compound & symmetry & case & theory & result \\
\hline
xenotime-type holmium arsenate & - & electron transport & HSE & thermopower S with 1e+18 carriers/cm³ at 600 K -479 μV K⁻¹; thermopower S with 1e+19 carriers/cm³ at 600 K -284 μV K⁻¹; thermopower S with 1e+20 carriers/cm³ at 600 K -114 μV K⁻¹ \\
BaEuSn & No. 62 & - & r²SCAN & 5p-projected electron count per Ba site in the occupied bands 5.9; mean energy of the filled barium 5p states measured from the valence band edge -14.35 eV; 5d-projected electron count per Eu site in the occupied bands 1.5; mean energy of the filled europium 5d states measured from the valence band edge -2.05 eV; 4f-projected electron count per Eu site in the occupied bands 6.9; mean energy of the filled europium 4f states measured from the valence band edge -0.18 eV \\